Formula  Symmetry  Theory  Result
EuB$_{6}$  Pm$\bar{3}$m  rVV10  conventional cell volume 71.54 Å³; number of atoms in the cell 7
AgAu$_{4}$  I4/m  PBEsol  unit cell volume 168.9 Å³; number of formula units Z 2; volume per atom 16.89 Å³
Y5S7  C2/m  r2SCAN  unit cell volume (Z = 2) 549.7 Å³; volume per atom 22.90 Å³
Ba4AsBr5  #71  PBEsol  unit-cell volume (Z = 2) 776.4 Å³
FeTi  R$\bar{3}$m  PBEsol  cell volume (hexagonal axes, 6 atoms) 74.23 Å³
Au$_{17}$Sr$_{2}$  R$\bar{3}$m  r2SCAN+rVV10  unit cell volume (hexagonal axes, Z = 3) 1115 Å³
InBa$_{2}$Te$_{4}$  P2$_{1}$/m  r2SCAN+SOC  cell volume V 544.3 Å³; number of formula units Z 2; volume per atom 38.88 Å³
PuTlCl$_{4}$  C2/c  r2SCAN+rVV10  volume of the conventional unit cell (Z = 4) 727.7 Å³
wurtzite BP  P63mc  r2SCAN  cell volume V (4 atoms) 46.68 Å³
NbZr$_{2}$HfS$_{8}$  C222  MS1  unit cell volume (24 atoms) 557.3 Å³; volume per atom 23.22 Å³
ReTiS$_{4}$  P$\bar{6}$m2  PBE+D3(BJ)  volume of the conventional unit cell (6 atoms) 105.8 Å³
HfNa$_{2}$Cs$_{2}$S$_{4}$  C222  AM05  volume of the unit cell 623.2 Å³; number of formula units Z 2
In$_{3}$CoTi$_{12}$  P4/mmm  r2SCAN  unit-cell volume 286.1 Å³; number of formula units Z 1; volume per atom 17.88 Å³
LiAuMoO4  #82  r2SCAN  cell volume V (Z = 2) 217.1 Å³
CsKCa2Sb2  P4mm  LDA+SOC  unit cell volume 228.0 Å³; number of formula units Z 1
Lu3GaC  Pm-3m  PBEsol+U  volume of the unit cell (5 atoms) 101.0 Å³; volume per atom 20.20 Å³